Computed values

When Ti2OSe2 (P-3m1, #164) is calculated with r2SCAN+rVV10 (remark: the magnetic order is undecided), the largest atomic moment is 0.78 μB, the magnetisation is 0.00 T, the size of the spin polarisation at Fermi level is 0.00 % and the lead of parallel spins over the best other order is -1 meV per magnetic atom.
We ran DFT (PBEsol) on YScCu2O2Te2 (P4mm, #99) (remark: without LO-TO splitting) and found that its highest zone-center phonon is 502 cm-1.
When a neutral V_{Zn} center (next to 4 S) in Cd2Zn2S3Se (P2, #3) (32 atoms per supercell, pure elements as reference) is calculated with HSE06 hybrid DFT (remark: doubtful: it includes the strain energy of another functional's geometry), the formation energy is 5.26 eV.
We ran r2SCAN+rVV10 on a film of tetragonal Zr2Si(211) on cubic Bi12GeO20(110) and found that its shortest distance across is 1.73 Å and its interface dipole is 0.0554 eV.
We ran r2SCAN meta-GGA on K3Ac(BO3)2 (P-3m1, #164) and found that its mean Bader basin volume (K) is 20.2 Å³, its mean Bader basin volume (Ac) is 22.5 Å³, its mean Bader basin volume (B) is 1.8 Å³ and its mean Bader basin volume (O) is 18.4 Å³.
When an Y6Rh5Cu(010) slab (Cmmm, #65) (another termination) is calculated with r2SCAN meta-GGA, the surface energy is 1.34 J/m2.
We ran r2SCAN meta-GGA on La3ScO6 (R-3) and found that its electron mass (in the ab plane) is 0.92 m_e and its electron mass (along c) is 0.81 m_e.
We ran r2SCAN+U shifted to the HSE06 gap on RbVO(PO4) (P212121) and found that its refractive index at long wavelengths is 1.65, its electronic permittivity is 2.72, its refractive index at 589 nm is 1.67, its birefringence at long wavelengths is 0.127, its birefringence at 589 nm is 0.136 and its Abbe number is 47.